We ran AM05 on WGe in P-6m2 and found that its cell volume is 31.23 Å³, its number of atoms in the cell is 2 and its volume per atom is 15.62 Å³.
We ran r2SCAN+D3(BJ)-ATM on TaS2 (tantalum disulphide) in Fmm2 and found that its unit cell volume is 238.5 Å³ and its number of formula units Z is 4.
We ran N12 on TiPdGe in P-62m and found that its unit cell volume is 136.5 Å³, its number of formula units Z is 3 and its volume per atom is 15.17 Å³.
When Hf2Sn2S5O3 in Cm is calculated with DFT-r2SCAN, the conventional cell volume is 456.1 Å³ and the number of formula units Z is 2.
We ran PBEsol+D3 on C20H10N2 in P-1 and found that its cell volume V (64 atoms) is 603.8 Å³ and its volume per atom is 9.435 Å³.
We ran DFT (LDA) on PbHgTe2 in P3m1 and found that its volume of the unit cell (4 atoms) is 153.8 Å³ and its volume per atom is 38.45 Å³.
When InGa3O3N2 in P6_3mc is calculated with DFT-r2SCAN, the volume of the unit cell is 207.0 Å³ and the number of formula units Z is 2.
When CaMo2O4 in I41/amd is calculated with DFT-HSE06, the conventional cell volume is 340.2 Å³, the number of formula units Z is 4 and the volume per atom is 12.15 Å³.